formula & symmetry & system & experiment & method & remark & computed energy band gap [eV] \\
\hline
ordered Fe$_{3}$Sn$_{0.5}$Ge$_{0.5}$ & P4/mmm & at the lattice parameters of Fe$_{6}$GaGe & - & HSE & doubtful: it relaxed to a cell whose proportions differ from the given one's by over 8% & 0.0 \\
Zr$_{0.925}$Ge$_{0.075}$O$_{2}$ & P2$_{1}$/c & random solid solution & - & HSE & - & 5.2 \\
SrMg2(PO4)2 & P-3 & - & - & HSE & - & 6.7 \\
Hf4ZnPN2 & P-6m2 & - & - & r²SCAN & - & 0.0 \\
PaGeS$_{4}$ & I4$_{1}$/amd & - & - & r²SCAN & - & 0.0 \\
wurtz-stannite Li$_{2}$CdSnS$_{4}$ & - & - & band gap = 3.26 eV (orthorhombic) & HSE06+D3 & - & 3.2 \\
Sc$_{2}$GaSn$_{3}$ & I4$_{1}$/amd & (001) slab, 22.6-Å-thick slab & - & HISS & - & 0.0 \\
Pb2AlPaO6 & R3 & - & - & r²SCAN & - & 2.4 \\